compound  space group  functional  result
Ba2InTiO6  Fm-3m, cubic  r²SCAN  volume of the conventional unit cell (40 atoms) 558.8 Å³; volume per atom 13.97 Å³
Mo3WSi8  Immm  SevenNet-l3i5 (machine-learned potential)  volume of the conventional unit cell 327.1 Å³; number of formula units Z 2
LaO2  Fm-3m, cubic  HSE  volume of the conventional unit cell (12 atoms) 187.4 Å³; volume per atom 15.61 Å³
triphosphorus pentanitride  P-3, trigonal  r²SCAN+rVV10  volume of the conventional unit cell (32 atoms) 346.2 Å³; volume per atom 10.82 Å³
Ga2AlAs2Sb  Imm2, orthorhombic  GGA-PBEsol  volume of the conventional unit cell (12 atoms) 296.1 Å³; volume per atom 24.68 Å³
Cu2CdGeSe2S2  C2  r²SCAN  volume of the conventional unit cell (Z = 2) 341.4 Å³; volume per atom 21.34 Å³
KNaCl2  R-3m, rhombohedral  r²SCAN+rVV10  volume of the conventional unit cell (hexagonal axes) 308.3 Å³; number of formula units Z 3; volume per atom 25.69 Å³
orthorhombic BaCu2S2  -  r²SCAN  volume of the conventional unit cell (20 atoms) 385.2 Å³; volume per atom 19.26 Å³
TbScO3  Pnma  vdW-DF-cx  volume of the conventional unit cell (20 atoms) 243.8 Å³; volume per atom 12.19 Å³
ScAl4N5  I-4m2, tetragonal  MS-PBEl  volume of the conventional unit cell 227.4 Å³; number of formula units Z 2
LuInSe2  R3m, rhombohedral  rVV10  volume of the conventional unit cell (hexagonal axes) 339.4 Å³; number of formula units Z 3
GdI3O9  P2_1/c, monoclinic  r²SCAN  volume of the conventional unit cell (Z = 4) 797.1 Å³
Cs2Ag2F9  I4/m, tetragonal  r²SCAN  volume of the conventional unit cell (Z = 2) 561.9 Å³; volume per atom 21.61 Å³
Be2Zn2STe3  P-4m2, tetragonal  r²SCAN  volume of the conventional unit cell 185.7 Å³; number of atoms in the cell 8
Ba2MgGa2  Immm, orthorhombic  r²SCAN  volume of the conventional unit cell 336.1 Å³; number of formula units Z 2
Zr4BN3  Pm-3m, cubic  mBEEF  volume of the conventional unit cell (Z = 1) 99.99 Å³
FeNi  Pm-3m, cubic  MACE-MPA-0 (machine-learned potential)  volume of the conventional unit cell (Z = 1) 23.49 Å³
gallium phosphite  P1, triclinic  GGA-PBE  volume of the conventional unit cell 286.6 Å³; number of formula units Z 1; volume per atom 16.86 Å³
Ti3Pt  Pm-3n, cubic  CHGNet 0.3.0 (machine-learned potential)  volume of the conventional unit cell (8 atoms) 128.2 Å³; volume per atom 16.02 Å³
AgAuCdGeTe4  I-4, tetragonal  GGA-PBEsol  volume of the conventional unit cell (16 atoms) 497.1 Å³
ferroelectric LiNbO3  R3c  PET-OMat-S (machine-learned potential)  volume of the conventional unit cell (hexagonal axes) 331.7 Å³; number of formula units Z 6
MnPd5  Cmmm, orthorhombic  HSE03  volume of the conventional unit cell (Z = 2) 180.7 Å³
Ga2TeSe  P3m1  BEEF-vdW  volume of the conventional unit cell 244.4 Å³; number of formula units Z 2
CaPdF4  I4/mcm  PBE0  volume of the conventional unit cell 326.9 Å³; number of atoms in the cell 24